Calculated properties

| formula | space group | method | result |
|---|---|---|---|
| CaLa$_{3}$Zn$_{2}$ | Pmc2$_{1}$, No. 26 | r2SCAN meta-GGA | cell volume V 357.2 Å³; number of atoms in the cell 12; volume per atom 29.77 Å³ |
| SnGe$_{7}$ | P3m1, No. 156 | DFT (PBEsol) | cell volume V 194.5 Å³; number of formula units Z 1 |